Crystal & Symmetry & System & Theory & Remark & Result \\
\hline
half-Heusler titanium cobalt antimonide & F4̄3m & point defect O_{Sb} & r²SCAN with HSE06 band edges & - & zero phonon line (hole capture at charge -2) 0.95 eV; relaxation energy (hole capture at charge -2) 0.17 eV; mean phonon energy (hole capture at charge -2) 24 meV; lower bound on the Huang Rhys factor (hole capture at charge -2) 6.9; classical barrier to nonradiative capture (hole capture at charge -2) 0.91 eV; emission peak if radiative (hole capture at charge -2) 0.78 eV \\
Ta12Cr & R-3m & - & DFT-r2SCAN & - & nearest neighbours (Ta–Ta) 2.54 Å; nearest neighbours (Ta–Cr) 2.58 Å \\
orthorhombic BaZn₂As₂ & - & point defect V_{As}, site 4c at 0.35 0.25 0.04 & r²SCAN with HSE06 band edges & further charges may be stable & zero phonon line (hole capture at charge -2) 0.62 eV; relaxation energy (hole capture at charge -2) 0.25 eV; mean phonon energy (hole capture at charge -2) 15 meV; lower bound on the Huang Rhys factor (hole capture at charge -2) 17.0; classical barrier to nonradiative capture (hole capture at charge -2) 0.14 eV; emission peak if radiative (hole capture at charge -2) 0.37 eV \\
Ba₂Sb₃ & P2₁/c & (001) surface, terminated by half a layer of Ba, with half a layer of Ba and Sb beneath, from the bulk band edges & r²SCAN+rVV10 & - & surface ionization energy 2.25 eV \\
VMn2NiP2 & Pmc21 & - & DFT-r2SCAN & - & field gradient Vzz (V) -2.37 ×10²¹ V/m²; field gradient's asymmetry (V) 0.71; quadrupole coupling size (V) 2.98 MHz; highest NQR line (V) 0.603 MHz; field gradient Vzz (Ni) -1.69 ×10²¹ V/m²; field gradient's asymmetry (Ni) 0.54 \\
Ba₂CdBi₂ & Cmc2₁ & on the lattice of Ba2MgBi2 & DFT-r2SCAN & - & mean distance to the nearest neighbour 3.226 Å; mean distance from the Cd site to its 4 nearest neighbours 3.077 Å \\
BaGaSnH & P3m1 & - & DFT-r2SCAN & - & calculated least direct gap with spin-orbit coupling 0.42 eV \\
Ba₂FeS₄ & Pnma & - & HSE06+D3 & - & net moment 0.00 μB/atom \\
FeInIrS5 & P3m1 & - & r²SCAN+rVV10 & - & largest atomic moment 2.78 μB; magnetisation 0.00 T; size of the spin polarisation at Fermi level 0.00 %; lead of parallel spins over the best other order -126 meV per magnetic atom \\
magnesium indate & P4₁22 & - & DFT-r2SCAN & - & volume 12.5 Å³/atom \\
PrPtSi & P6₃/mmc & - & DFT-r2SCAN & - & density 9.23 g/cm³; states at Fermi level 0.72 per eV per atom \\
SrPd₃Al₅ & Cmcm & - & DFT-r2SCAN & - & states at the Fermi level 0.37 per eV per atom \\
O3-sodium ferrite & - & - & r²SCAN+U shifted to the HSE06 gap & - & refractive index at long wavelengths 1.99; electronic permittivity 3.97; refractive index at 589 nm 2.07; birefringence at long wavelengths 0.187; birefringence at 589 nm 0.227; Abbe number 17 \\
ordered Cs₀.₄Li₀.₆I & C2/m & mobile holes (h⁺) & r²SCAN + SOC & - & Seebeck coefficient at 300 K (doping 1e+18 per cm³) 518 μV/K; Seebeck coefficient at 300 K (doping 1e+19 per cm³) 323 μV/K; Seebeck coefficient at 300 K (doping 1e+20 per cm³) 149 μV/K; Seebeck coefficient at 300 K (doping 1e+21 per cm³) 42 μV/K \\
Rb2Te2 & Pbam & - & r²SCAN + SOC & - & valence spin splitting 0.00 meV; valence spin splitting coefficient α 0.00 eV Å; conduction spin splitting 0.00 meV; conduction spin splitting coefficient α 0.00 eV Å \\
MoAl₅ & P6₃22 & - & r²SCAN + SOC & The undoped crystal's own electrons and holes change the coefficient by 10 μV/K or more up to 10²¹ per cm³ at 300 K, up to 10²¹ at 600 K and up to 10²¹ at 900 K, and the second set's often at heavier doping and lower temperature too. Those values, of which some even have their sign reversed, hang on the overlap, and on giving electrons and holes the same relaxation time. HSE06 gives these bands no gap & undoped Seebeck coefficient with scattering by density of states (300 K) 8 μV/K; undoped Seebeck coefficient with scattering by density of states (600 K) 12 μV/K; undoped Seebeck coefficient with scattering by density of states (900 K) 14 μV/K \\
Ni8PdP2 & P-1 & - & DFT-r2SCAN & - & resistivity times mean free path along worst axis 17.8 ×10⁻¹⁶ Ω m² \\
ordered HfTaCuGeSi₂Se₀.₅S₀.₅ & P4mm & - & DFT-r2SCAN & - & volume 15.8 Å³/atom \\
CrPt₇ & I4/mmm & +3% uniaxial strain along [001] & DFT-r2SCAN & - & volume 15.2 Å³/atom \\
Cs₂SrCdI₆ & I4/m & (103) surface & r²SCAN+rVV10 & - & surface energy 0.24 J/m2 \\
TaFeSi & Pnma & - & DFT-r2SCAN & - & density 10.75 g/cm³; energy above competing phases -63 meV/atom; cohesive energy 6.29 eV/atom; states at Fermi level 0.57 per eV per atom \\
Ca (110)/Ca₃GeO (121) junction & - & - & r²SCAN+rVV10 & this method failed a lab check: work of separation & work of separation 1.06 J/m² \\
AsS₂ & P2₁ & - & r²SCAN + SOC & - & undoped conductivity over relaxation time (900 K) 0.00095 ×10¹⁸ per Ω m s \\
Nb₁₀Si₆C & P3̄1m & - & DFT-r2SCAN & - & elastic constant (C11) 405 GPa; elastic constant (C12) 138 GPa; elastic constant (C13) 113 GPa; elastic constant (C33) 375 GPa; elastic constant (C44) 117 GPa; elastic constant (C15) 12.3 GPa \\